DFT results

formula, functional, cesium p-band centre (occupied states only) [eV], offset of the lower fluorine p-band edge above the upper cesium p-band edge [eV]
cubic perovskite CsMgF3, DFT (r2SCAN), -3.69, -2.35